r2SCAN+rVV10 run on NpBi2Cs2S6 (space group C2/m) finished: unit cell volume = 702.9 Å³, number of atoms in the cell = 22, volume per atom = 31.95 Å³
r2SCAN run on ScBO3 (space group Cmcm) finished: unit cell volume = 208.6 Å³, number of atoms in the cell = 20, volume per atom = 10.43 Å³
PBEsol run on CeAg2Si2 (space group I4/mmm) finished: unit cell volume (10 atoms) = 183.7 Å³
MACE-MPA-0 (machine-learned potential) run on AlCu (space group Pm-3m) finished: unit cell volume = 26.45 Å³, number of atoms in the cell = 2
r2SCAN+rVV10 run on WPb2Li2O6 (space group P-3) finished: unit cell volume = 162.6 Å³, number of formula units Z = 1
r2SCAN+U run on trirutile NiSb2O6 finished: unit cell volume = 201.1 Å³, number of atoms in the cell = 18, volume per atom = 11.17 Å³
SevenNet-l3i5+D3(BJ) (machine-learned potential) run on 1T-PtS2 finished: unit cell volume (Z = 1) = 53.04 Å³, volume per atom = 17.68 Å³
r2SCAN run on AlBaBS4 (space group I222) finished: unit cell volume (14 atoms) = 330.7 Å³
r2SCAN+rVV10 run on TaBF8 (space group I-42m) finished: unit cell volume = 238.4 Å³, number of atoms in the cell = 20, volume per atom = 11.92 Å³
PBEsol run on rock-salt SnSe (space group Fm-3m) finished: unit cell volume (8 atoms) = 209.5 Å³
PBEsol run on HgZn2SeTe2 (space group I-4m2) finished: unit cell volume = 336.6 Å³, number of atoms in the cell = 12
HSE06 run on SrMnIrP2 (space group I-4m2) finished: unit cell volume = 175.9 Å³, number of formula units Z = 2
HSE06 run on double perovskite NbInCa2O6 finished: unit cell volume = 249.0 Å³, number of formula units Z = 2
r2SCAN run on La9Co2NiBi3 (space group P-3m1) finished: unit cell volume (Z = 1) = 459.3 Å³, volume per atom = 30.62 Å³
r2SCAN+rVV10 run on Hf2SeS (space group P-3m1) finished: unit cell volume = 286.0 Å³, number of formula units Z = 4
PET-OMat-S+D3(BJ) (machine-learned potential) run on HfZr2Se6 (space group P-31c) finished: unit cell volume = 438.2 Å³, number of atoms in the cell = 18
r2SCAN run on Sr3FeNb2O9 (space group P-3m1) finished: unit cell volume = 192.6 Å³, number of atoms in the cell = 15
r2SCAN+D4 run on BiSBr (space group Pnma) finished: unit cell volume = 354.0 Å³, number of formula units Z = 4
r2SCAN run on PbS2 (space group Pnnm) finished: unit cell volume = 168.9 Å³, number of atoms in the cell = 6
rev-vdW-DF2 run on GeBi2Te4 (space group I-4m2) finished: unit cell volume = 484.7 Å³, number of atoms in the cell = 14, volume per atom = 34.62 Å³
r2SCAN run on LuZrHgTl5 (space group P4/mmm) finished: unit cell volume = 196.0 Å³, number of formula units Z = 1, volume per atom = 24.50 Å³
PBEsol run on Pb3HgSe2Te2 (space group P3m1) finished: unit cell volume = 310.8 Å³, number of formula units Z = 1, volume per atom = 38.85 Å³
PET-OMat-S (machine-learned potential) run on Au2Sr2GeSi (space group P4mm) finished: unit cell volume = 150.6 Å³, number of formula units Z = 1, volume per atom = 25.10 Å³
r2SCAN run on ZnTe (space group P6222) finished: unit cell volume = 155.8 Å³, number of formula units Z = 3, volume per atom = 25.97 Å³